Calculations on Y6P2Te3Se (C2/m) with r2SCAN+rVV10 yield a mean interband ε2 from 800 to 2500 nm of 16. Calculations on orthorhombic Sc₆NiPt₅ (Cmmm) with r2SCAN yield an elastic constant (C11) of 213 GPa, an elastic constant (C12) of 98.9 GPa, an elastic constant (C13) of 122 GPa, an elastic constant (C22) of 198 GPa, an elastic constant (C23) of 120 GPa and an elastic constant (C33) of 189 GPa.